{"compound": "Cu3Co4Ti", "space_group": "I4/mmm, no. 139", "method": "DFT (r2SCAN)", "remark": "doubtful", "volume [Å³ per atom]": 12}